HgInAsSe (space group R3m), sodium at the mercury position (Na_{Hg}) by a hydrogen-like model (on r2SCAN+rVV10's band mass) (remark: a hydrogen-like estimate) -> defect's acceptor level by HSE06, above the valence-band top 0.02 eV, defect's deepest level by HSE06, from the nearer band edge 0.02 eV